According to NEVPT2, sphalerite (ZnS) has a Co(II) ⁴T1(F) d–d band energy of 0.856 eV and a Co²⁺ ⁴A_2 → ⁴T_1(P) transition energy of 2.37 eV.